Simulation summary

crystal & symmetry & theory & result \\
\hline
triclinic Li$_{2}$CuHgCl$_{6}$ & P1 & r2SCAN & magnitude of the spin contribution to the copper magnetic moment in the presence of SOC 0.57 μB \\
triclinic Fr$_{2}$Li$_{2}$GeO$_{4}$ & P$\bar{1}$ & HSE06 & theoretical VBM–CBM gap 4.59 eV \\
cubic LiAlGe$_{7}$ & P$\bar{4}$3m & r2SCAN & magnetization M 0.00 μB per atom \\
MgIn2TiO6 & R3 & r2SCAN & maximum Pockels coefficient r$_{max}$ 6.06 pm/V; maximum electro-optic figure of merit n³r 54.0 pm/V; maximum n³r/ε with ε along the applied field 3.03 pm/V \\